Calculated properties

Q: What does r²SCAN give for tetragonal TiNi6Ga (P4/mmm)?
A: The Vzz at the Ti nucleus is 0.63 ×10²¹ V/m², the ηQ(Ti) is 0.00, the unsigned quadrupole coupling constant (QCC) of Ti is 3.75 MHz, the highest-frequency Ti NQR line is 0.804 MHz, the Vzz at the Ga nucleus is 0.21 ×10²¹ V/m² and the ηQ(Ga) is 0.00.

Q: What does r²SCAN give for Ga3VO7 (R3m)?
A: The shear modulus μ is 58.2 GPa, the modulus of elasticity in tension is 155 GPa, the Poisson's ratio (μ) is 0.33, the D_calc is 4.73 g/cm³, the bulk modulus of elasticity is 152 GPa and the universal anisotropy factor AU is 0.06.

Task: estimate the r²SCAN result for a randomly mixed alloy of RhAl0.5Mn0.5 (Pm-3m).
Answer: ⟨dNN(Rh–Al)⟩ 2.59 Å and ⟨dNN(Rh–Mn)⟩ 2.62 Å

Task: estimate the r²SCAN+U result for triclinic V12O29 (P-1).
Answer: B/G 1.83, longitudinal elastic wave velocity (vl) 6.13 km/s, transverse elastic wave velocity vt 3.45 km/s, average sound velocity 3.84 km/s, Debye temperature θD 496 K and κ_min 1.4 W m-1 K-1